Computed values

| Compound | Symmetry | Method | Result |
|---|---|---|---|
| ScW2Mo | P4/nmm | r²SCAN | unit cell volume 141.0 Å³; number of formula units Z 2 |
| TiCo4P2 | P42/mnm | GGA-PBEsol | unit cell volume 155.7 Å³; number of formula units Z 2 |
| Ba2MgAu6Al | R-3m | GGA-PBEsol | volume of the conventional unit cell (hexagonal axes, 30 atoms) 734.3 Å³ |
| rock-salt SrS | Fm-3m | r²SCAN | unit cell volume 221.1 Å³; number of atoms in the cell 8 |
| Ti2AsN | R3m | r²SCAN | unit cell volume (hexagonal axes) 153.8 Å³; number of atoms in the cell 12 |
| Pb2PaCl8 | C2/m | r2SCAN+rVV10 | unit-cell volume 676.5 Å³; number of atoms in the cell 22; volume per atom 30.75 Å³ |
| Ba2LaTaO6 | R-3 | SevenNet-l3i5 (machine-learned potential) | volume of the conventional unit cell (hexagonal axes, Z = 3) 497.9 Å³; volume per atom 16.60 Å³ |
| Ba2NiF6 | I4/mmm | r2SCAN+U | unit cell volume (18 atoms) 268.0 Å³ |
| In2AlP2As | P3m1 | r²SCAN | conventional cell volume (6 atoms) 148.4 Å³ |
| V5Mo2 | I4/mmm | GGA-PBEsol | cell volume V 189.8 Å³; number of atoms in the cell 14 |
| TaCo3Al2 | Pmma | MACE-MPA-0 (machine-learned potential) | volume of the unit cell 151.6 Å³; number of atoms in the cell 12 |
| ZrSn2 | I4/mcm | HSE | unit-cell volume 314.4 Å³; number of atoms in the cell 12 |
| AgCuSe | Cm | r2SCAN+rVV10 | volume of the unit cell (12 atoms) 241.2 Å³ |
| ordered Nb0.5Ta0.5Al | Cmmm | GGA-PBEsol | cell volume 131.1 Å³; number of atoms in the cell 8 |
| PtAu | P63/mmc | PET-OMAD-S (machine-learned potential) | unit-cell volume 63.79 Å³; number of atoms in the cell 4 |
| SbAsTe2Se | P3m1 | r2SCAN+rVV10 | cell volume V 145.1 Å³; number of formula units Z 1 |
| Sc10Zr5Ru10Ag9Al | I4 | r²SCAN | unit-cell volume 1228 Å³; number of formula units Z 2; volume per atom 17.54 Å³ |
| PbSnSTe | C2/m | PET-OMat-S (machine-learned potential) | unit cell volume (16 atoms) 477.6 Å³ |
| Y5SiSe4 | I4/m | r²SCAN | volume of the conventional unit cell (Z = 2) 485.0 Å³ |
| MgZrZn10 | Pmmm | r²SCAN | unit cell volume 187.2 Å³; number of formula units Z 1 |
| ordered CdSe0.25Te0.75 | Amm2 | PET-OMAD-S (machine-learned potential) | conventional cell volume (16 atoms) 522.8 Å³; volume per atom 32.67 Å³ |
| Zn3Cd2In2S8 | F222 | BEEF-vdW | cell volume V (Z = 4) 1455 Å³ |
| Ni2GeO4 | Fd-3m | mBEEF | unit cell volume (Z = 8) 559.0 Å³ |
| NdNiO2 | P4/mmm | r²SCAN | unit cell volume (Z = 1) 50.28 Å³ |